1. rock-salt RbH: rVV10 cell volume 208.4 Å³, number of formula units Z 4
2. rhombohedral Hg4MgS4Se (R3m): MACE-MPA-0 (machine-learned potential) cell volume (hexagonal axes) 814.5 Å³, number of atoms in the cell 30, volume per atom 27.15 Å³
3. rhombohedral Al2CO (R-3m): HSE06 hybrid DFT unit cell volume (hexagonal axes) 236.6 Å³, number of atoms in the cell 24
4. B2SeS2 (P21/m): r2SCAN+rVV10 volume of the unit cell (20 atoms) 448.0 Å³
5. orthorhombic Si2GeSn (Fmm2): optB88-vdW cell volume (16 atoms) 420.2 Å³
6. monoclinic CsRbAs2F8 (C2): r2SCAN meta-GGA unit cell volume 479.4 Å³, number of formula units Z 2
7. La2Au (Immm): GGA-PBEsol unit cell volume (Z = 2) 186.0 Å³
8. tetragonal V7Mo (P4/mmm): MS0 cell volume 108.4 Å³, number of atoms in the cell 8, volume per atom 13.55 Å³
9. orthorhombic Mg2Cl3Br (Pmm2): rVV10 unit cell volume 162.0 Å³, number of formula units Z 1, volume per atom 27.00 Å³
10. Rh2CuNiAl2 (Cmcm): r2SCAN meta-GGA unit cell volume 366.3 Å³, number of formula units Z 4
11. monoclinic Na2ScInSi4O12 (C2): r2SCAN meta-GGA volume of the unit cell 461.2 Å³, number of atoms in the cell 40
12. C15 LaRu2: r2SCAN meta-GGA unit cell volume 452.9 Å³, number of formula units Z 8
13. monoclinic USnSe4 (C2/m): r2SCAN+rVV10 unit-cell volume 342.5 Å³, number of atoms in the cell 12
14. orthorhombic La4RuAu (Cmmm): vdW-DF unit cell volume 445.0 Å³, number of atoms in the cell 12
15. orthorhombic Ni2CuIn3 (Cmmm): GGA-PBEsol volume of the unit cell 205.0 Å³, number of formula units Z 2
16. tetragonal Pd2AuCu (P4/mmm): r2SCAN meta-GGA cell volume (Z = 1) 58.81 Å³